InS (R-3m) / r2SCAN meta-GGA / energy of formation: -0.60 eV/atom; vs measured: InS (Pnnm): formation enthalpy = -133.9 kJ/mol (298 K)
MnRh2Zn6 (C2/m, no. 12) / r2SCAN meta-GGA / energy of formation: -0.30 eV/atom